First-principles data

Task: estimate the r²SCAN+U+rVV10 result for MnC4H4O4·4H2O (P-1).
Answer: formation energy -0.99 eV/atom

Q: What does r²SCAN+SOC give for FeF4 (P21/c)?
A: The magnetic anisotropy energy is 0.058 meV per magnetic atom.

Task: estimate the DFT (r2SCAN) result for LiAlCl4 (P21/c).
Answer: quadrupole coupling size (Al) 3.11 MHz and highest NQR line (Al) 0.849 MHz

Task: estimate the DFT (r2SCAN) result for CrTaZrC (P-6m2).
Answer: formation energy -0.04 eV/atom

Task: estimate the r²SCAN with HSE06 band edges result for the H_i defect in silicon pyrophosphate (P63/m).
Answer: transition level above valence band (+1/-1) 4.68 eV and transition level below conduction band (+1/-1) 3.51 eV

Task: estimate the r²SCAN+rVV10 result for Be15Pd2Nb2 (R-3m).
Answer: computed band gap 0.00 eV

Q: What does r²SCAN+rVV10 give for amorphous La50Lu50 oxynitride with 13% N (remark: a learned potential made the glass)?
A: The Cahill-Pohl minimum thermal conductivity at 300 K is 0.67 W/(m K), the Cahill-Pohl minimum thermal conductivity at high temperature is 0.71 W/(m K), the longitudinal speed of sound is 4.13 km/s and the transverse speed of sound is 2.06 km/s.

Q: What does r²SCAN+rVV10 give for the interface between Nb(110) and Li2O(111) (remark: this method failed a lab check: a work of adhesion's change between two substrates)?
A: The work of separation is 0.79 J/m², the work of adhesion (at most twice the metal's surface energy) is 0.79 J/m² and the contact angle is 133 degrees.

Task: estimate the DFT (r2SCAN) result for Au3CuY4 (Pmm2).
Answer: field gradient Vzz (Cu) 3.13 ×10²¹ V/m², field gradient's asymmetry (Cu) 0.86, quadrupole coupling size (Cu) 16.7 MHz and highest NQR line (Cu) 9.29 MHz

Q: What does DFT (r2SCAN) give for W2AgGdO8 (C2/m)?
A: The hole mass (at 12° from the normal to the bc plane) is 1.3 m_e and the hole mass (at 12° from c) is 8.9 m_e.

Task: estimate the r²SCAN+rVV10 result for Sr4Te2SeS (P2/m).
Answer: energy above hull 32 meV/atom, cohesive energy 4.53 eV/atom, density 4.55 g/cm³ and formation energy with spin-orbit coupling -2.202 eV/atom

Task: estimate the DFT (r2SCAN) result for MgBaPF (P4/nmm).
Answer: electron Frohlich coupling 1.87, electron polaron binding 64 meV, electron polaron mass 0.74 m_e, hole Frohlich coupling 3.53, hole polaron binding 125 meV and mean longitudinal polar phonon 33 meV

Q: What does DFT (r2SCAN) give for Sc3TiC2S2 (P3m1)?
A: The plasma frequency is 2.79 eV, the rms Fermi velocity is 3.74 ×10⁵ m/s, the resistivity times mean free path is 24.4 ×10⁻¹⁶ Ω m², the lowest plasma frequency is 0.77 eV, the highest plasma frequency is 3.37 eV and the resistivity times mean free path along best axis is 16.9 ×10⁻¹⁶ Ω m².

Task: estimate the DFT (LDA) result for In2GaBi3 (I-4m2).
Answer: volume 34.5 Å³/atom

Task: estimate the DFT (r2SCAN) result for Ag5RbF8 (C2/m).
Answer: field gradient Vzz (Rb) 2.41 ×10²¹ V/m², field gradient's asymmetry (Rb) 0.48, quadrupole coupling size (Rb) 7.78 MHz and highest NQR line (Rb) 4.03 MHz

Q: What does DFT (r2SCAN) give for Cu3MnCr8Se16 (R3m)?
A: The magnetisation is 0.54 T and the spin polarisation at Fermi level is 70 %.